Computed values

- Ba2HfS4 (barium hafnium sulfide) (#139): a calculation of effective masses (r2SCAN on HSE06's structure, without spin-orbit coupling) (remark: or more) electron effective mass in the heaviest direction 50 m_e
- TaCo2Al intermetallic (#123): DFT (PBE) electronic density of states near the Fermi level (within about 0.2 eV) 0.689 states/eV per atom, Fermi-surface average of vF 3.831 10⁵ m/s